Computed values

| Compound | Space group | Method | Average volume per atom [Å³/atom] |
|---|---|---|---|
| TiTa2AgZnSn2Ge | Pbcm, no. 57 | r²SCAN | 18.7 |
| Ca2RuCu3Ge4 | P-4m2 | r²SCAN | 17.3 |
| HfZrN | P2/m, no. 10 | r²SCAN | 15.9 |
| ZrRuNiZn | F-43m, no. 216 | BEEF-vdW | 15.2 |